formula & symmetry & functional & remark & result \\
\hline
InBN2 & R-3m & PET-MAD-S 1.6 (machine-learned potential) & - & cell volume V (hexagonal axes, 12 atoms) 109.5 Å³ \\
ScYTe & P4/nmm & PBEsol & - & unit-cell volume 144.7 Å³; number of formula units Z 2; volume per atom 24.12 Å³ \\
Al$_5$GaZn & P4/mmm & r2SCAN & - & unit cell volume (7 atoms) 119.2 Å³ \\
CGeSi$_3$ & R3m & PET-MAD-S 1.6 (machine-learned potential) & - & cell volume (hexagonal axes) 491.3 Å³; number of formula units Z 6 \\
V$_2$ZrS$_4$Se$_2$ & P$\bar{3}$m1 & r2SCAN+rVV10 & - & unit cell volume (9 atoms) 184.1 Å³ \\
Sc4AlN5 & R-3m & PBEsol & - & unit cell volume (hexagonal axes, 30 atoms) 318.6 Å³; volume per atom 10.62 Å³ \\
Cu3SbSe3 & Pnma & PBE+D3 & it relaxed far from the starting structure & unit cell volume 539.3 Å³; number of atoms in the cell 28 \\
NbTi3Si8 & Pmm2 & PBEsol & - & volume of the conventional unit cell 168.9 Å³; number of formula units Z 1 \\
orthorhombic FeCaO$_3$ & - & r2SCAN & - & unit cell volume 210.5 Å³; number of atoms in the cell 20 \\
Ti4NbN5 & R-3m & LDA & - & unit cell volume (hexagonal axes, 30 atoms) 280.7 Å³ \\
Rh$_2$BeO$_4$ & Pnma & HSE06 & - & unit cell volume 276.9 Å³; number of atoms in the cell 28 \\
Y$_2$MgF$_8$ & C2/m & LDA & - & unit cell volume (Z = 2) 271.5 Å³ \\
Al$_3$Zn$_2$IrY$_3$ & P$\bar{6}$2m & r2SCAN & - & volume of the conventional unit cell 180.2 Å³; number of atoms in the cell 9 \\
WTiSSe$_3$ & P3m1 & GFN1-xTB (tight binding) & doubtful: it relaxed to a cell whose proportions differ from the given one's by over 8% & unit-cell volume 106.4 Å³; number of formula units Z 1 \\
TlRhNbLi & F$\bar{4}$3m & PBEsol & - & unit cell volume (16 atoms) 252.1 Å³; volume per atom 15.75 Å³ \\
Al$_4$CdSb$_4$S & Cm & HSE06 & - & volume of the conventional unit cell (Z = 2) 568.4 Å³ \\
Ti$_4$MgCaO$_8$ & Amm2 & PBEsol & - & cell volume V (28 atoms) 282.2 Å³ \\
Ti$_2$CeB$_2$ & I4/mmm & MACE-MPA-0 (machine-learned potential) & - & volume of the unit cell (10 atoms) 140.6 Å³ \\
Pb$_3$Ge$_7$C$_2$ & Cm & PBEsol & - & unit cell volume 548.0 Å³; number of atoms in the cell 24; volume per atom 22.84 Å³ \\
C$_{18}$H$_{10}$Cl$_2$N$_4$O$_4$ & P$\bar{1}$ & r2SCAN+rVV10 & - & cell volume 392.2 Å³; number of atoms in the cell 38 \\
SnIn$_2$Rh$_2$ & P$\bar{3}$m1 & HSE06 & - & volume of the conventional unit cell 94.89 Å³; number of atoms in the cell 5 \\
NbW$_4$C$_5$ & Amm2 & r2SCAN+SOC & - & cell volume V 212.4 Å³; number of formula units Z 2 \\
Pt$_2$Fe$_2$V & C2/m & PBEsol & doubtful & conventional cell volume (10 atoms) 131.5 Å³ \\
RbNaCdTe2 & C2 & PBEsol & - & cell volume V 336.2 Å³; number of formula units Z 2; volume per atom 33.62 Å³ \\